Simulation summary

TiNbCr [#74]
functional: r2SCAN meta-GGA
Fermi-level DOS projected onto Ti 3d orbitals (per eV per Ti atom): 1.21
Fermi-level DOS projected onto Nb 4d orbitals (per eV per Nb atom): 0.59
Fermi-level DOS projected onto Cr 3d orbitals (per eV per Cr atom): 0.76

Ta2PtPd [#65], +0.5% biaxial strain in the (001) plane
functional: WC
DOS near EF (about ±0.2 eV): 0.650 states/eV per atom
average vF: 5.389 10⁵ m/s

CaFeNiSi2 [#119], -2% biaxial strain in the (001) plane
functional: r2SCAN-L
mean atomic volume: 15 Å3/atom

MoFe5 [C2/m]
functional: PET-OMat-S (machine-learned potential)
bulk elastic modulus: 172 GPa